Simulation summary

| Compound | Space group | Functional | Result |
|---|---|---|---|
| Cr3Ir5 | Amm2 | r2SCAN | elastic constant C11 510 GPa; elastic constant C12 114 GPa; elastic constant C13 131 GPa; elastic constant C22 524 GPa; elastic constant C23 157 GPa; elastic constant C33 514 GPa |
| monoclinic CuAl | P21/m | r2SCAN | elastic constant C11 221 GPa; elastic constant C12 97.8 GPa; elastic constant C13 75.2 GPa; elastic constant C22 142 GPa; elastic constant C23 77.3 GPa; elastic constant C33 253 GPa |
| orthorhombic NbO(AsO4) | Pna21 | r2SCAN | elastic constant C11 175 GPa; elastic constant C12 37.0 GPa; elastic constant C13 20.3 GPa; elastic constant C22 98.1 GPa; elastic constant C23 15.3 GPa; elastic constant C33 105 GPa |
| monoclinic Mg3IrGa3 | C2/m | r2SCAN | elastic constant C44 28.8 GPa; elastic constant C55 41.6 GPa; elastic constant C66 28.7 GPa; elastic constant C15 -1.1 GPa; elastic constant C25 5.8 GPa; elastic constant C35 -0.4 GPa |
| orthorhombic Ta3V2Mo3 | Immm | r2SCAN | elastic constant C11 386 GPa; elastic constant C12 145 GPa; elastic constant C13 145 GPa; elastic constant C22 344 GPa; elastic constant C23 180 GPa; elastic constant C33 349 GPa |
| trigonal LaMgCuP2 | P3m1 | r2SCAN | elastic constant C11 149 GPa; elastic constant C12 43.1 GPa; elastic constant C13 51.6 GPa; elastic constant C33 133 GPa; elastic constant C44 42.9 GPa; elastic constant C14 5.1 GPa |
| tetragonal LaNiPN | P4/nmm | r2SCAN | elastic constant C11 257 GPa; elastic constant C12 97.8 GPa; elastic constant C13 99.5 GPa; elastic constant C33 322 GPa; elastic constant C44 92.8 GPa; elastic constant C66 77.1 GPa |
| Sc3InO | Pmmm | r2SCAN | elastic constant C11 171 GPa; elastic constant C12 61.6 GPa; elastic constant C13 35.0 GPa; elastic constant C22 202 GPa; elastic constant C23 58.7 GPa; elastic constant C33 180 GPa |